At the r2SCAN+rVV10 level, Ba₂AgAs₃ (Fmmm) shows an energy above the convex hull of 96 meV atom⁻¹, an E_coh per atom of 3.68 eV atom⁻¹, a density of states at the Fermi level of 0.28 per eV per atom, an unenhanced Sommerfeld coefficient γ of 4.02 mJ/(mol K²) and a mass density of 5.97 g/cm^3.